First-principles data

| formula | space group | method | energy of formation [eV per atom] |
|---|---|---|---|
| Hf3ReRu2Si3 | Amm2 | r2SCAN+rVV10 | -0.95 |